Computed values

## PdBaF5 (space group C2/c, monoclinic)
r2SCAN meta-GGA results
remark: elastically unstable
elastic constant C44: 23.4 GPa
elastic constant C55: 32.7 GPa
elastic constant C66: -19.7 GPa
elastic constant C15: -1.0 GPa
elastic constant C25: -14.5 GPa
elastic constant C35: -28.5 GPa

## LaMg6In6 (space group Immm)
r2SCAN meta-GGA results
elastic constant C11: 77.9 GPa
elastic constant C12: 22.5 GPa
elastic constant C13: 35.0 GPa
elastic constant C22: 115 GPa
elastic constant C23: 27.7 GPa
elastic constant C33: 67.1 GPa

## CrTbB4 (space group Pbam, orthorhombic)
r2SCAN meta-GGA results
elastic constant C44: 215 GPa
elastic constant C55: 213 GPa
elastic constant C66: 232 GPa

## Chevrel-phase Mo6NdSe8
r2SCAN meta-GGA results
elastic constant C11: 108 GPa
elastic constant C12: 47.4 GPa
elastic constant C13: 51.4 GPa
elastic constant C33: 203 GPa
elastic constant C44: 42.8 GPa
elastic constant C14: 6.7 GPa

## C10H14CuN4O12 (space group P-1, triclinic)
r2SCAN+rVV10 results
elastic constant C44: 7.8 GPa
elastic constant C55: 13.3 GPa
elastic constant C66: 19.6 GPa
elastic constant C14: 5.5 GPa
elastic constant C15: 11.3 GPa
elastic constant C16: 20.1 GPa

## Mn4Nb5P4 (space group I4/m, tetragonal)
r2SCAN meta-GGA results
elastic constant C11: 321 GPa
elastic constant C12: 82.6 GPa
elastic constant C13: 141 GPa
elastic constant C33: 313 GPa
elastic constant C44: 144 GPa
elastic constant C66: 101 GPa

## Ga4Co3Zr2 (space group Fmmm, orthorhombic)
r2SCAN meta-GGA results
elastic constant C44: 90.9 GPa
elastic constant C55: 16.5 GPa
elastic constant C66: 80.2 GPa

## Ga3PtBa (space group I4mm, tetragonal)
r2SCAN meta-GGA results
elastic constant C11: 110 GPa
elastic constant C12: 36.6 GPa
elastic constant C13: 59.0 GPa
elastic constant C33: 117 GPa
elastic constant C44: 39.0 GPa
elastic constant C66: 25.8 GPa

## ZnBi2O4 (space group C2/m, monoclinic)
r2SCAN meta-GGA results
elastic constant C11: 103 GPa
elastic constant C12: 22.5 GPa
elastic constant C13: 39.4 GPa
elastic constant C22: 162 GPa
elastic constant C23: 46.8 GPa
elastic constant C33: 78.5 GPa

## In3Rh2MgCa2 (space group Cm, monoclinic)
r2SCAN meta-GGA results
elastic constant C46: 2.3 GPa

## GaAgCa3 (space group Cmcm, orthorhombic)
r2SCAN meta-GGA results
elastic constant C44: 21.7 GPa
elastic constant C55: 14.3 GPa
elastic constant C66: 23.7 GPa

## CrZnBi2O6 (space group P1, triclinic)
r2SCAN+U results
elastic constant C44: 47.3 GPa
elastic constant C55: 48.8 GPa
elastic constant C66: 24.0 GPa
elastic constant C14: -25.6 GPa
elastic constant C15: -9.7 GPa
elastic constant C16: -7.8 GPa